Calculated properties

* Zr₂InN(0001)/InPO₄(001) Schottky contact: r2SCAN+rVV10 with HSE06 band edges (remark: this method failed a lab check: a barrier's change between two metals on one substrate) n-type Schottky barrier 0.354 eV, p-type Schottky barrier 4.17 eV
* t-ZrO₂(100)/Dy₂O₃(110) junction: r2SCAN+rVV10 with HSE06 band edges (remark: 4f levels left out) valence band offset (ZrO₂ relative to Dy₂O₃) 0.0645 eV, conduction band offset (ZrO₂ relative to Dy₂O₃) 0.265 eV
* In₂GaAsSb₂ (I-4m2, no. 119): HSE06 hybrid DFT lowest q = 0 optical phonon frequency ν_opt (minus sign if imaginary) 49.83 1/cm
* Sc3VO6 (R-3): HSE06 hybrid DFT calculated E_gap 2.94 eV